DFT results

CeTeI [Pmmn]
functional: r²SCAN+rVV10
effective electron mass in the b direction: 10 mₑ
me* along a: 22 mₑ

C7H7N3OS [P-1, #2]
functional: r²SCAN+rVV10
me* at 5° from a: 1.4 mₑ
effective electron mass in the b direction: 21 mₑ

Br8CuFe2Rb [C2/m, #12]
functional: r²SCAN+U+rVV10
effective electron mass in the b direction: 1.2 mₑ

Rb2S2Te [Cmc2_1, #36]
functional: r²SCAN+rVV10
me* along a: 0.33 mₑ
effective mass of electrons along the crystallographic c axis: 0.54 mₑ
effective electron mass in the b direction: 41 mₑ

Rb3PdF5 [P4/mbm]
functional: r²SCAN
effective mass of electrons along the crystallographic c axis: 36 mₑ

CaAl2S4 [Fddd]
functional: r²SCAN
me* along a: 0.49 mₑ
effective electron mass in the b direction: 0.74 mₑ
effective mass of electrons along the crystallographic c axis: 1.5 mₑ

Bi6Ti3MoO18 [P1]
functional: r²SCAN
electron effective mass at 2° from the b axis: 1.0 mₑ
me* at 3° from a: 9.8 mₑ

K2O4Zn3 [C2/c, #15]
functional: r²SCAN
effective electron mass in the b direction: 0.35 mₑ
effective electron mass m*e (⊥ to that direction): 0.33 mₑ